Calculated properties

When ZrTaIr2Si2 in Pmn2_1, orthorhombic is calculated with PBEsol, the volume of the unit cell (12 atoms) is 181.8 Å³ and the volume per atom is 15.15 Å³.
When As2O2S in P2_12_12, orthorhombic is calculated with r²SCAN+rVV10, the volume of the unit cell (10 atoms) is 186.9 Å³.
We ran r²SCAN on CuNi14CoTh16N32 in Cm and found that its volume of the unit cell is 1642 Å³ and its number of formula units Z is 2.
We ran r²SCAN on Tl2Zr3Te6 in C2/m, monoclinic and found that its volume of the unit cell is 726.2 Å³, its number of formula units Z is 2 and its volume per atom is 33.01 Å³.